DFT results

| Crystal | Symmetry | System | Functional | Remark | Result |
|---|---|---|---|---|---|
| half-Heusler MgCuBi | F-43m | electrons | r²SCAN + spin-orbit coupling | The undoped crystal's own electrons and holes change the coefficient by 10 μV/K or more up to 10²¹ per cm³ at 300 K, up to 10²¹ at 600 K and up to 10²¹ at 900 K, and the second set's often at heavier doping and lower temperature too. Those values hang on the overlap, and on giving electrons and holes the same relaxation time. r2SCAN can close a real gap. HSE06 gives these bands no gap | highest power factor normalised by the relaxation time at 300 K 0.69 ×10¹⁰ W/(m K² s); highest power factor normalised by the relaxation time at 600 K 2.8 ×10¹⁰ W/(m K² s); highest power factor normalised by the relaxation time at 900 K 7.0 ×10¹⁰ W/(m K² s) |
| NaHSO4 | P21/c | holes | HSE06 + spin-orbit coupling | The holes are so heavy that they may hop rather than move in bands, which the calculation assumes | highest power factor normalised by the relaxation time at 300 K 6.4 ×10¹⁰ W/(m K² s); highest power factor normalised by the relaxation time at 600 K 4.7 ×10¹⁰ W/(m K² s); highest power factor normalised by the relaxation time at 900 K 3.6 ×10¹⁰ W/(m K² s) |
| S3 Sb2 | P2<sub>1</sub>/c, No. 14 | n-type conduction | HSE06 + spin-orbit coupling | - | highest power factor normalised by the relaxation time at 300 K 4.2 ×10¹⁰ W/(m K² s); highest power factor normalised by the relaxation time at 600 K 14 ×10¹⁰ W/(m K² s); highest power factor normalised by the relaxation time at 900 K 26 ×10¹⁰ W/(m K² s) |
| chalcopyrite LiGaTe<sub>2</sub> | - | n-type conduction | HSE06 + spin-orbit coupling | - | highest power factor normalised by the relaxation time at 300 K 16 ×10¹⁰ W/(m K² s); highest power factor normalised by the relaxation time at 600 K 44 ×10¹⁰ W/(m K² s); highest power factor normalised by the relaxation time at 900 K 63 ×10¹⁰ W/(m K² s) |
| La1 O6 Pd1 Sb1 | P-31c, No. 163 | n-type conduction | r²SCAN + spin-orbit coupling | - | highest power factor normalised by the relaxation time at 300 K 19 ×10¹⁰ W/(m K² s); highest power factor normalised by the relaxation time at 600 K 26 ×10¹⁰ W/(m K² s); highest power factor normalised by the relaxation time at 900 K 26 ×10¹⁰ W/(m K² s) |
| Al1 H6 K2 Li1 | R-3m, No. 166 | positive charge carriers (holes) | HSE06 + spin-orbit coupling | - | highest power factor normalised by the relaxation time at 300 K 13 ×10¹⁰ W/(m K² s); highest power factor normalised by the relaxation time at 600 K 37 ×10¹⁰ W/(m K² s); highest power factor normalised by the relaxation time at 900 K 55 ×10¹⁰ W/(m K² s) |
| La3 N1 O1 Se2 | C2/m, No. 12 | positive charge carriers (holes) | HSE06 + spin-orbit coupling | - | highest power factor normalised by the relaxation time at 300 K 8.3 ×10¹⁰ W/(m K² s); highest power factor normalised by the relaxation time at 600 K 13 ×10¹⁰ W/(m K² s); highest power factor normalised by the relaxation time at 900 K 17 ×10¹⁰ W/(m K² s) |
| Ag1 Au3 S2 | R-3m, No. 166 | n-type conduction | HSE06 + spin-orbit coupling | - | highest power factor normalised by the relaxation time at 300 K 14 ×10¹⁰ W/(m K² s); highest power factor normalised by the relaxation time at 600 K 44 ×10¹⁰ W/(m K² s); highest power factor normalised by the relaxation time at 900 K 79 ×10¹⁰ W/(m K² s) |
| Ruddlesden-Popper Ba<sub>2</sub>PbO<sub>4</sub> | - | n-type conduction | r²SCAN + spin-orbit coupling | - | highest power factor normalised by the relaxation time at 300 K 2.8 ×10¹⁰ W/(m K² s); highest power factor normalised by the relaxation time at 600 K 7.9 ×10¹⁰ W/(m K² s); highest power factor normalised by the relaxation time at 900 K 16 ×10¹⁰ W/(m K² s) |
| T-YTaO<sub>4</sub> | I4<sub>1</sub>/a, No. 88 | n-type conduction | r²SCAN + spin-orbit coupling | - | highest power factor normalised by the relaxation time at 300 K 19 ×10¹⁰ W/(m K² s); highest power factor normalised by the relaxation time at 600 K 33 ×10¹⁰ W/(m K² s); highest power factor normalised by the relaxation time at 900 K 38 ×10¹⁰ W/(m K² s) |
| BaTi4O9 | Pmmn | electrons | r²SCAN + spin-orbit coupling | - | highest power factor normalised by the relaxation time at 300 K 7.5 ×10¹⁰ W/(m K² s); highest power factor normalised by the relaxation time at 600 K 14 ×10¹⁰ W/(m K² s); highest power factor normalised by the relaxation time at 900 K 19 ×10¹⁰ W/(m K² s) |
| Al1 Ba2 O6 Ta1 | Fm-3m, No. 225 | n-type conduction | r²SCAN + spin-orbit coupling | - | peak τ-scaled power factor σS²/τ at 300 K under the constraint abs(S) ≥ 100 μV K⁻¹ 14 ×10¹⁰ W/(m K² s) |